ThCu<sub>2</sub>P<sub>2</sub> [No. 164] was studied in r2SCAN, where its unit cell volume equals 90.30 Å³, its number of formula units Z equals 1 and its volume per atom equals 18.06 Å³.
Within r2SCAN, YbMo<sub>6</sub>S<sub>8</sub> [No. 2] is found to have a unit cell volume of 299.7 Å³, a number of atoms in the cell of 15 and a volume per atom of 19.98 Å³.
Within r2SCAN+rVV10, Hg<sub>3</sub>Po<sub>2</sub>Cl<sub>2</sub> [No. 199] is found to have a unit cell volume of 833.6 Å³ and a number of atoms in the cell of 28.
Within PBEsol, LiAgS2 [Pnnm] is found to have a unit cell volume (8 atoms) of 143.9 Å³.